Computed values

tetragonal BaMg₂As₂ (space group I4/mmm) by DFT (r2SCAN) (remark: without LO-TO splitting) => highest optical phonon frequency at Γ 308 cm-1
Mg4ZnTa3N8 (space group R-3m) by DFT (r2SCAN) => CIE L* 54, color coordinate a* 1, b* coordinate in CIELAB colour space -11, CIELAB chroma C* 11
tetragonal ScTi₂Zn₃ (space group P4/mmm) by DFT (r2SCAN) => real part of the dielectric constant at a wavelength of 633 nm 0.71, optical dielectric constant (imaginary part, 633 nm) 20
hexagonal BaMn₂Al₉ (space group P6/mmm) by DFT (r2SCAN) => net magnetic moment μ 0.3 μ_B/atom
C15 TiCr₂, +3% biaxial strain in (001), no Poisson relaxation by DFT (r2SCAN) => wavenumber of the lowest-lying optical phonon at the Brillouin zone centre (negative if imaginary) 211.6 cm-1
I4/mmm WSi2(001) on P-3m1 ZrS2(0001) by r2SCAN+rVV10 with HSE06 band edges (remark: this method failed a lab check: a barrier's change between two metals on one substrate) => Ec − EF at the interface 0.21 eV, EF − Ev at the interface 1.46 eV
La2BN3 (space group Cmcm) by DFT (r2SCAN) => compression modulus 131 GPa
ZnGaSnSb3 (space group Imm2), at 600 K by r2SCAN+rVV10 => lattice thermal conductivity κL in the a direction 6.3 W/m·K, κL,b 6.0 W/m·K, LTC along the c-axis 3.9 W/m·K